SrCu₂O₄ [I4₁/a, tetragonal] by r²SCAN => highest phonon frequency 682 cm-1, highest longitudinal phonon frequency at gamma 682 cm-1, mean phonon frequency 357 cm-1, Debye temperature of the mean phonon frequency 684 K, widest phonon gap 57 cm-1, zero point energy 66.3 meV/atom
Hf4N3 [R3m], interstitial F by r²SCAN => binding energy of one added F atom 3.62 eV, volume that one added F atom takes up 7.3 Å³, change of the cell's net moment with one F atom added -1.82 μB
TaW₂SiMo₂ [I4/mmm, tetragonal] by HSE => density of states within about 0.4 eV of the Fermi level 0.528 states/eV per atom
La₂Rh₂PdSn₃ [Amm2, orthorhombic], +1% equibiaxial strain in (001) by SevenNet-l3i5 (machine-learned potential) => volume 24.0 Å³/atom
CaAlAsO4 [Ccc2] by r²SCAN, of the electrons alone, at long wavelengths => birefringence 0.042, refractive index 1.773
YCu₆Ga₆ [Immm, orthorhombic] by r²SCAN => calculated band gap 0.00 eV
Ta₂Co₂AlSb (110) [I4̄2d, tetragonal], Ta₂Co₂AlSb-terminated, with Ta₂Co₂AlSb beneath by r²SCAN => work function 4.34 eV
NbO(AsO₄) [P4/n, tetragonal], Hᵢ, Δμ at the growth limit of lowest defect ΔHf by r²SCAN with HSE06 band edges => formation energy with Fermi level in mid gap -0.14 eV
NaAg₃TiS₄ [P4̄3m, cubic] by GGA-PBEsol => lowest optical phonon at the zone centre (negative if imaginary) 42.27 cm⁻¹, mean electronic relative permittivity 5.679, long-wavelength refractive index (mean over directions) 2.383, birefringence (extraordinary less ordinary index) 0.000
RaBa₃SrO(O₂)₄ [P4/nmm, tetragonal] by r²SCAN => net magnetic moment 0.00 μB/atom
Cs₄US₅ [I4, tetragonal] by r²SCAN+rVV10 => field gradient Vzz (Cs) -6.35 ×10²¹ V/m², field gradient's asymmetry (Cs) 0.89, quadrupole coupling size (Cs) 0.527 MHz, highest NQR line (Cs) 0.103 MHz, field gradient Vzz (U) 61.6 ×10²¹ V/m², field gradient's asymmetry (U) 0.00
Hf₃Sb [I4̄, tetragonal] by r²SCAN => states at Fermi level with spin-orbit coupling 0.56 per eV per atom
Sc5C2 [P21/m] by r²SCAN => volume 18.7 Å³/atom
MgSnF₆ (magnesium hexafluorostannate) [R3̄, rhombohedral], n-type carriers by r²SCAN + spin-orbit coupling => Seebeck coefficient at 900 K (doping 1e+18 per cm³) -586 μV/K, Seebeck coefficient at 900 K (doping 1e+19 per cm³) -388 μV/K, Seebeck coefficient at 900 K (doping 1e+20 per cm³) -199 μV/K, Seebeck coefficient at 900 K (doping 1e+21 per cm³) -62 μV/K
KBBr4 [Pmn21] by r²SCAN+rVV10 => mean electron effective mass 1.30 m_e
amorphous As₂₇S₇₃ by r²SCAN+rVV10 (remark: a learned potential made the glass; this method failed its lab check; its conductivities tend to be low) => Allen-Feldman thermal conductivity (600 K) 0.179 W/(m K)